Calculated properties

[r2SCAN+rVV10 shifted to the HSE06 gap] C16H16CdN6O8 (space group P-1): direct absorption edge (α = 1 μm⁻¹) = 4.33 eV, theoretical excess of the optical onset over the energy gap = 0.04 eV, absorption coefficient at 589 nm from direct transitions = 0.00 per μm, ideal PCE at 0.5 μm absorber thickness (direct transitions only) = 0.0 %
[r2SCAN+rVV10 shifted to the HSE06 gap] C10H6N2O4 (space group P-1): direct absorption edge (α = 1 μm⁻¹) = 2.87 eV, theoretical excess of the optical onset over the energy gap = 0.04 eV, direct absorption edge (α = 10 μm⁻¹) = 2.91 eV, absorption coefficient at 589 nm from direct transitions = 0.00 per μm, ideal PCE at 0.5 μm absorber thickness (direct transitions only) = 6.1 %
[r2SCAN+rVV10 shifted to the HSE06 gap] C22H25NO5S (space group P1): direct absorption edge (α = 1 μm⁻¹) = 4.70 eV, theoretical excess of the optical onset over the energy gap = 0.00 eV, direct absorption edge (α = 10 μm⁻¹) = 4.75 eV, absorption coefficient at 589 nm from direct transitions = 0.00 per μm, ideal PCE at 0.5 μm absorber thickness (direct transitions only) = 0.0 %
[r2SCAN shifted to the HSE06 gap] AcSbF8 (space group P21/m): direct absorption edge (α = 1 μm⁻¹) = 6.39 eV, theoretical excess of the optical onset over the energy gap = 0.22 eV, direct absorption edge (α = 10 μm⁻¹) = 8.63 eV, absorption coefficient at 589 nm from direct transitions = 0.00 per μm, ideal PCE at 0.5 μm absorber thickness (direct transitions only) = 0.0 %